{"formula": "CsSr2PaO5", "sg": "Immm", "xc": "r²SCAN", "quadrupole coupling size (Sr) [MHz]": 49.0, "highest NQR line (Sr) [MHz]": 8.16, "field gradient Vzz (Pa) [×10²¹ V/m²]": -33.0, "field gradient's asymmetry (Pa)": 0.81}
{"formula": "Ag3CrBr2F6", "sg": "P-1", "xc": "r2SCAN+U", "quadrupole coupling size (Br) [MHz]": 182, "highest NQR line (Br) [MHz]": 92.9}
{"formula": "MnZn2", "sg": "I4/mmm", "xc": "r²SCAN", "quadrupole coupling size (Zn) [MHz]": 3.41, "highest NQR line (Zn) [MHz]": 1.02}
{"formula": "LaMg9Pd2", "sg": "I41/amd", "xc": "r²SCAN", "quadrupole coupling size (Pd) [MHz]": 33.8, "highest NQR line (Pd) [MHz]": 10.1}
{"formula": "TaCo", "sg": "Pnma", "xc": "r²SCAN", "quadrupole coupling size (Co) [MHz]": 56.4, "highest NQR line (Co) [MHz]": 11.9}
{"formula": "LiSO3F", "sg": "C2/m", "xc": "r2SCAN+rVV10", "quadrupole coupling size (S) [MHz]": 14.7, "highest NQR line (S) [MHz]": 7.39, "field gradient Vzz (F) [×10²¹ V/m²]": 24.4, "field gradient's asymmetry (F)": 0.03}
{"formula": "Hf2ZrIrAg2Al3", "sg": "Amm2", "xc": "r²SCAN", "quadrupole coupling size (Zr) [MHz]": 17.5, "highest NQR line (Zr) [MHz]": 5.24, "field gradient Vzz (Ag) [×10²¹ V/m²]": -7.12, "field gradient's asymmetry (Ag)": 0.24}
{"formula": "VCrGaC", "sg": "P-3m1", "xc": "r²SCAN", "quadrupole coupling size (Cr) [MHz]": 4.34, "highest NQR line (Cr) [MHz]": 2.22, "field gradient Vzz (Ga) [×10²¹ V/m²]": -12.9, "field gradient's asymmetry (Ga)": 0.05, "quadrupole coupling size (Ga) [MHz]": 53.2, "highest NQR line (Ga) [MHz]": 26.6}
{"formula": "ScMn3B2", "sg": "P6/mmm", "xc": "r²SCAN", "quadrupole coupling size (Mn) [MHz]": 55.3, "highest NQR line (Mn) [MHz]": 16.6, "field gradient Vzz (B) [×10²¹ V/m²]": -0.55, "field gradient's asymmetry (B)": 0.00, "quadrupole coupling size (B) [MHz]": 0.538, "highest NQR line (B) [MHz]": 0.269}
{"formula": "Pd5InGe", "sg": "P4/mmm", "xc": "r²SCAN", "quadrupole coupling size (Ge) [MHz]": 4.20, "highest NQR line (Ge) [MHz]": 0.700}
{"formula": "ScCuGe2", "sg": "Cmcm", "xc": "r²SCAN", "quadrupole coupling size (Cu) [MHz]": 8.79, "highest NQR line (Cu) [MHz]": 4.55}
{"formula": "ThCr2Si2-type BaPd2As2", "xc": "r²SCAN", "quadrupole coupling size (As) [MHz]": 119, "highest NQR line (As) [MHz]": 59.7}
{"formula": "CaCuCrTe3", "sg": "P21/m", "xc": "r2SCAN+rVV10", "quadrupole coupling size (Cu) [MHz]": 7.17, "highest NQR line (Cu) [MHz]": 4.01, "field gradient Vzz (Cr) [×10²¹ V/m²]": -0.97, "field gradient's asymmetry (Cr)": 0.99, "quadrupole coupling size (Cr) [MHz]": 3.50, "highest NQR line (Cr) [MHz]": 2.01}
{"formula": "CuGaP2Cl4", "sg": "Ccce", "xc": "r2SCAN+rVV10", "quadrupole coupling size (Ga) [MHz]": 18.1, "highest NQR line (Ga) [MHz]": 10.3, "field gradient Vzz (P) [×10²¹ V/m²]": 3.29, "field gradient's asymmetry (P)": 0.98}
{"formula": "KTl3Mo2O8", "sg": "P-3m1", "xc": "r²SCAN", "quadrupole coupling size (Mo) [MHz]": 0.758, "highest NQR line (Mo) [MHz]": 0.227}
{"formula": "SrAu3In4", "sg": "P4/mmm", "xc": "r²SCAN", "quadrupole coupling size (In) [MHz]": 41.0, "highest NQR line (In) [MHz]": 6.56}
{"formula": "LaPd2In2", "sg": "I4/mmm", "xc": "r²SCAN", "quadrupole coupling size (Pd) [MHz]": 60.1, "highest NQR line (Pd) [MHz]": 18.0, "field gradient Vzz (In) [×10²¹ V/m²]": -5.76, "field gradient's asymmetry (In)": 0.00, "quadrupole coupling size (In) [MHz]": 108, "highest NQR line (In) [MHz]": 17.9}
{"formula": "K2BaMo2O8", "sg": "R-3m", "xc": "r²SCAN", "quadrupole coupling size (Ba) [MHz]": 122, "highest NQR line (Ba) [MHz]": 61.1, "field gradient Vzz (Mo) [×10²¹ V/m²]": 2.30, "field gradient's asymmetry (Mo)": 0.00, "quadrupole coupling size (Mo) [MHz]": 1.22, "highest NQR line (Mo) [MHz]": 0.367}
{"formula": "Tc2Al", "sg": "I4/mmm", "xc": "r²SCAN", "quadrupole coupling size (Al) [MHz]": 2.02, "highest NQR line (Al) [MHz]": 0.605}
{"formula": "NaLiBa2Cl6", "sg": "P21/c", "xc": "r2SCAN+rVV10", "quadrupole coupling size (Li) [MHz]": 0.067, "highest NQR line (Li) [MHz]": 0.037, "field gradient Vzz (Ba) [×10²¹ V/m²]": -4.05, "field gradient's asymmetry (Ba)": 0.63, "quadrupole coupling size (Ba) [MHz]": 23.1, "highest NQR line (Ba) [MHz]": 12.3}
{"formula": "TaNb2Zn", "sg": "P4mm", "xc": "r²SCAN", "quadrupole coupling size (Zn) [MHz]": 7.36, "highest NQR line (Zn) [MHz]": 2.21}
{"formula": "rhombohedral CoZrF6", "sg": "R-3", "xc": "r2SCAN+U", "quadrupole coupling size (Zr) [MHz]": 1.17, "highest NQR line (Zr) [MHz]": 0.350, "field gradient Vzz (F) [×10²¹ V/m²]": 6.81, "field gradient's asymmetry (F)": 0.04}
{"formula": "HfBi", "sg": "P213", "xc": "r²SCAN", "quadrupole coupling size (Bi) [MHz]": 140, "highest NQR line (Bi) [MHz]": 23.3}
{"formula": "BaB2Te2S6", "sg": "P-1", "xc": "r2SCAN+rVV10", "quadrupole coupling size (B) [MHz]": 2.15, "highest NQR line (B) [MHz]": 1.11, "field gradient Vzz (Te) [×10²¹ V/m²]": -83.8, "field gradient's asymmetry (Te)": 0.13}
{"formula": "BaSrYNbO6", "sg": "F-43m", "xc": "r²SCAN", "quadrupole coupling size (O) [MHz]": 1.06, "highest NQR line (O) [MHz]": 0.299}
{"formula": "K2Mn2Br7", "sg": "P-1", "xc": "r2SCAN+U+rVV10", "quadrupole coupling size (Mn) [MHz]": 36.6, "highest NQR line (Mn) [MHz]": 9.73}
{"formula": "gallosilicate bromide sodalite (Na4Ga3Si3O12Br)", "xc": "r²SCAN", "quadrupole coupling size (O) [MHz]": 4.86, "highest NQR line (O) [MHz]": 1.41, "field gradient Vzz (Br) [×10²¹ V/m²]": 0.00}
{"formula": "ZrCoH3", "sg": "Cmcm", "xc": "r²SCAN", "quadrupole coupling size (Co) [MHz]": 63.1, "highest NQR line (Co) [MHz]": 13.3}
{"formula": "Ti2PtAl", "sg": "Immm", "xc": "r²SCAN", "quadrupole coupling size (Al) [MHz]": 8.09, "highest NQR line (Al) [MHz]": 2.32}
{"formula": "La7Co4InGe12", "sg": "P4/m", "xc": "r²SCAN", "quadrupole coupling size (In) [MHz]": 196, "highest NQR line (In) [MHz]": 32.7}
{"formula": "CeZnGeH", "sg": "P3m1", "xc": "r²SCAN", "quadrupole coupling size (Ge) [MHz]": 12.9, "highest NQR line (Ge) [MHz]": 2.15, "field gradient Vzz (H) [×10²¹ V/m²]": 0.045, "field gradient's asymmetry (H)": 0.04, "quadrupole coupling size (H) [MHz]": 0.0031, "highest NQR line (H) [MHz]": 0.0024}
{"formula": "Ta2MoGa", "sg": "P4/mmm", "xc": "r²SCAN", "quadrupole coupling size (Mo) [MHz]": 3.81, "highest NQR line (Mo) [MHz]": 1.14, "field gradient Vzz (Ga) [×10²¹ V/m²]": -1.56, "field gradient's asymmetry (Ga)": 0.00, "quadrupole coupling size (Ga) [MHz]": 6.45, "highest NQR line (Ga) [MHz]": 3.22}